Simulation summary

formula & symmetry & theory & calculated E_g [eV] \\
\hline
AuGeSb & F-43m & HSE06 & 0.0 \\